α-WB in I41/amd, at 300 K / r²SCAN (remark: metallic, and in good metals electrons carry most of the heat; the lattice part leaves out scattering by electrons, so may be too high) / Wiedemann–Franz electronic thermal conductivity at room temperature 49 W/m-K / lattice component of thermal conductivity (κl) 30 W/m-K / isotopically pure κph 33 W/m-K / κL at 100 nm grain size 15 W/m-K / thermal diffusivity of the lattice 10 mm²/s / isochoric volumetric heat capacity 3.00 MJ/(m³ K) / heat-capacity-weighted phonon–phonon linewidth in per cent of frequency 0.83 [experiment: thermal conductivity = 46.89 W/(m K)]
tetragonal platinum silicide in P4/nmm, no. 129 / r²SCAN (remark: metallic, and in good metals electrons carry most of the heat) / carrier thermal conductivity LσT at room temperature calculated with PBEsol 77 W/m-K / ratio of bulk modulus to shear modulus 2.15 / longitudinal speed of sound 4.99 km s⁻¹ / S-wave velocity VS 2.67 km s⁻¹ / average speed of sound 2.99 km s⁻¹ / Debye temperature θD 364 K / amorphous limit of the lattice thermal conductivity 0.97 W/m-K